DFT results

r²SCAN run on β-CuGaO2 finished: second-order elastic constant C44 = 1.0 GPa, second-order elastic constant C55 = 13.9 GPa, second-order elastic constant C66 = 6.6 GPa
r²SCAN run on IrAuIn4 (P4/mmm) finished: second-order elastic constant C11 = 137 GPa, second-order elastic constant C12 = 77.3 GPa, second-order elastic constant C13 = 78.4 GPa, second-order elastic constant C33 = 126 GPa, second-order elastic constant C44 = 30.9 GPa, second-order elastic constant C66 = 27.9 GPa